DFT results

DFT (r2SCAN) gives C$_{2}$GaHf$_{4}$In [R3m] a unit cell volume (hexagonal axes) of 406.1 Å³ and a number of atoms in the cell of 24.